TlHgF2 (P4/nmm) was studied in r2SCAN+rVV10, where its unit cell volume equals 303.8 Å³, its number of atoms in the cell equals 16 and its volume per atom equals 18.99 Å³.
monoclinic Zr2GeSi2 (C2/c, No. 15) was studied in GGA-PBEsol, where its unit cell volume (Z = 4) equals 338.5 Å³.